Computed values

Q: What does r2SCAN meta-GGA give for the titanium niobium germanide TiNb2Ge2 in P4/mbm, #127 (remark: metallic, and in good metals electrons carry most of the heat)?
A: The bulk over shear modulus is 1.63, the longitudinal sound speed is 6.47 km/s, the transverse sound speed is 3.76 km/s, the mean sound speed is 4.17 km/s, the Debye temperature is 489 K and the minimum lattice thermal conductivity is 1.2 W/(m K).

Q: What does r2SCAN meta-GGA give for Sr2Zn2O2TeSe in P3m1?
A: The bulk over shear modulus is 1.96, the longitudinal sound speed is 4.30 km/s, the transverse sound speed is 2.37 km/s, the mean sound speed is 2.64 km/s, the Debye temperature is 281 K and the minimum lattice thermal conductivity is 0.64 W/(m K).

Task: estimate the r2SCAN meta-GGA result for TiNiIrGa intermetallic in I-4m2, #119 (remark: metallic, and in good metals electrons carry most of the heat).
Answer: bulk over shear modulus 2.61, longitudinal sound speed 5.36 km/s, transverse sound speed 2.70 km/s, mean sound speed 3.03 km/s, Debye temperature 379 K and minimum lattice thermal conductivity 1.1 W/(m K)

Task: estimate the r2SCAN meta-GGA result for Fe4Co intermetallic in I4/mmm, #139 (remark: metallic, and in good metals electrons carry most of the heat).
Answer: bulk over shear modulus 2.01, longitudinal sound speed 6.22 km/s, transverse sound speed 3.40 km/s, mean sound speed 3.79 km/s, Debye temperature 500 K and minimum lattice thermal conductivity 1.4 W/(m K)